Computed values

orthorhombic GaV₅C₂ (Amm2), double counting: fixed, bands: r2scan, kelvin: 600
functional: r2SCAN+DMFT at 600 K with a fixed double counting
minimum of the magnetic-ion character at the VBM and at the CBM (DMFT, 0 if gapless or if the gap is set by a wide band): 0.00 %
electronic heat capacity coefficient by DMFT: 19.92 mJ/(mol K²)

cubic Cd₃Nb (Pm-3m)
functional: PBEsol+DMFT
γ: 4.788 mJ/(mol K²)

orthorhombic SnY₂As (Cmcm)
functional: r2SCAN+rVV10
energy above hull (E_hull): 32 meV per atom
E_coh: 5.13 eV per atom
D(E_F): 0.35 per eV per atom
Sommerfeld parameter γ from the bare DOS at E_F: 3.32 mJ/(mol K²)
density: 5.93 g/cm3
heat of formation with spin-orbit effects included: -1.330 eV per atom

cubic Ga₁₆Mg₁₃ (I-43m)
functional: DFT-r2SCAN
energy above hull (E_hull): 85 meV per atom
E_coh: 2.41 eV per atom
D(E_F): 0.38 per eV per atom
Sommerfeld parameter γ from the bare DOS at E_F: 25.8 mJ/(mol K²)
density: 4.34 g/cm3

monoclinic Al₇Zn₃Ag₂ (P2/m)
functional: DFT-r2SCAN
energy above hull (E_hull): 110 meV per atom
E_coh: 2.85 eV per atom
D(E_F): 0.31 per eV per atom
Sommerfeld parameter γ from the bare DOS at E_F: 8.9 mJ/(mol K²)
density: 4.99 g/cm3

tetragonal NiSm₂O₄ (P4₂/ncm), element: O
functional: a learned potential, harmonic, at constant volume, without any electrons' part, on a structure that the potential relaxed and DFT didn't
MLIP harmonic C_V(298 K): 144.2 J/(mol K)

hexagonal AlAuMg (P-62m)
functional: DFT-r2SCAN
energy above hull (E_hull): 32 meV per atom
E_coh: 3.40 eV per atom
D(E_F): 0.37 per eV per atom
Sommerfeld parameter γ from the bare DOS at E_F: 2.64 mJ/(mol K²)
density: 7.63 g/cm3
heat of formation with spin-orbit effects included: -0.519 eV per atom

hexagonal AuBaSb (P-6m2)
functional: r2SCAN+rVV10
energy above hull (E_hull): 19 meV per atom
E_coh: 3.99 eV per atom
D(E_F): 0.12 per eV per atom
Sommerfeld parameter γ from the bare DOS at E_F: 0.87 mJ/(mol K²)
density: 8.20 g/cm3
heat of formation with spin-orbit effects included: -1.045 eV per atom